Computed values

When NaAsTe2 in P21, no. 4 (gap: HSE06, wavelength: 1550, thickness: 500) is calculated with r2SCAN with spin-orbit coupling, by independent particles and with the shift to HSE06's gap, at 1550 nm, the refractive index n at 1550 nm with SOC (below the direct band gap) is 3.67 and the optical birefringence at λ = 1550 nm (spin-orbit interaction included, provided ħω is below the direct bandgap) is 0.467.